Computed values

DFT (r2SCAN) run on Ti10Ge3Sb3 (space group No. 189) finished: net spin moment μS from a spin-orbit calculation = 1.56 μB per formula unit
DFT (r2SCAN) run on Ba7Tl3O2 (space group Cmmm) finished: net spin moment μS from a spin-orbit calculation = 0.00 μB per formula unit
DFT (r2SCAN) run on ZrTiIr2 (space group No. 123) finished: net spin moment μS from a spin-orbit calculation = 0.16 μB per formula unit
r²SCAN+rVV10 run on La6ZnSb2 (space group No. 189) finished: net spin moment μS from a spin-orbit calculation = 5.67 μB per formula unit
r²SCAN+rVV10 run on Au3F8 (space group No. 14) finished: net spin moment μS from a spin-orbit calculation = 0.93 μB per formula unit
r²SCAN+U run on HfV3O9 (space group No. 9) finished: net spin moment μS from a spin-orbit calculation = 1.00 μB per formula unit
DFT (r2SCAN) run on Ti5Ta2Pd (space group No. 42) finished: net spin moment μS from a spin-orbit calculation = 0.27 μB per formula unit